Computed values

Formula	Space group	Case	Theory	Result
Ta3V3Sn2	R32	-	r2SCAN meta-GGA	net magnetization 0.00 Bohr magnetons per atom
β-Ga2O3	C2/m	pair made of iron on the gallium site and beryllium on the gallium site	HSE06 hybrid DFT	(0/+) defect level above the top of the valence band 0.84 eV; (0/+) defect level below the bottom of the conduction band 3.34 eV; (-/0) defect level above the top of the valence band 1.31 eV; (-/0) defect level below the bottom of the conduction band 2.88 eV; (2-/-) defect level above the top of the valence band 4.15 eV; (2-/-) defect level below the bottom of the conduction band 0.03 eV
Ba6Nb5S17	P1	-	r²SCAN+rVV10	Ba 5p orbital occupancy per atom 6.0; mean energy of the filled barium 5p states measured from the valence band edge -13.62 eV; Nb 4d orbital occupancy per atom 3.9; S 3p orbital occupancy per atom 4.8; mean energy of the filled sulfur 3p states measured from the valence band edge -3.39 eV
BaMgIrAl2	P4/mmm	-	r2SCAN meta-GGA	modulus of the magnesium nuclear quadrupole coupling e²Qq/h 24.7 MHz; Mg NQR frequency ν_NQR (highest line) 7.40 MHz; aluminum electric field gradient (Vzz) -7.50 ×10²¹ V/m²; electric field gradient asymmetry η at the aluminum nucleus 0.22; modulus of the aluminum nuclear quadrupole coupling e²Qq/h 26.6 MHz; Al NQR frequency ν_NQR (highest line) 7.90 MHz